Computed values

With r2SCAN+rVV10, we obtain for glassy B0.638N0.362:H (6 at.% H, 2.889 g/cc) (remark: a learned potential made the glass) a Young's modulus of 502.880 GPa, a mean coordination of 4.278, a mean bond length of 1.619 Å, a formation energy of -0.516 eV/atom and a pressure of 8.768 GPa. With r2SCAN+rVV10, we obtain for glassy Si:H (8 at.% H, 2.391 g/cc) (remark: a learned potential made the glass) a Young's modulus of 115.505 GPa, a mean coordination of 4.005, a mean bond length of 2.330 Å, a formation energy of 0.259 eV/atom and a pressure of 4.042 GPa. With DFT (r2SCAN), we obtain for NbO2 (No. 141) a Young's modulus of 258 GPa. Calculations on glassy Si0.58C0.111N0.309:H (19 at.% H, 2.020 g/cc) with r2SCAN+rVV10 (remark: a learned potential made the glass) yield a Young's modulus of 95.853 GPa, a mean bond length of 1.940 Å, a formation energy of -0.333 eV/atom and a pressure of -2.978 GPa. Calculations on amorphous B78H12Si10 at 1.685 g/cm³ with r2SCAN+rVV10 (remark: a learned potential made the glass) yield a Young's modulus of 110.448 GPa, a mean coordination of 5.517, a mean bond length of 1.839 Å, a formation energy of 0.267 eV/atom and a pressure of -3.262 GPa. With r2SCAN+rVV10, we obtain for glassy Si0.324C0.676:H (32 at.% H, 2.333 g/cc) (remark: a learned potential made the glass) a Young's modulus of 182.657 GPa, a mean bond length of 1.805 Å, a formation energy of 0.123 eV/atom and a pressure of 2.622 GPa.